Ni4CBi2 [I4/mmm] by DFT-r2SCAN -> color coordinate L* 81, CIELAB red-green coordinate a* -2, CIELAB b* (+ yellow, − blue) 1, CIELAB chroma C* 2
Y₂Co₃Al₉ [Cmcm] by DFT-r2SCAN -> Im ε_inter at ħω = 0.5 eV 37, Im ε_inter at ħω = 0.75 eV 17, Im ε_inter at ħω = 1 eV 10, Im ε_inter at ħω = 1.25 eV 15, Im ε_inter at ħω = 1.5 eV 19, Im ε_inter at ħω = 2 eV 24